Computed values

Crystal & Symmetry & Theory & C_V at 50 K [J/(mol K)] & C_V at 100 K [J/(mol K)] & C_V at 200 K [J/(mol K)] & C_V at 298 K [J/(mol K)] & C_V at 600 K [J/(mol K)] & C_V at 1000 K [J/(mol K)] & experiment \\
\hline
Sr2Ni(SeO3)3 & P-1 & r²SCAN+U & 70 & 154 & 244 & 292 & 346 & 363 & - \\
InP & - & r²SCAN+rVV10 & 14.6 & 26.6 & 40.2 & 45.0 & 48.6 & 49.4 & heat capacity = 46.95 J/(mol K) (298 K) \\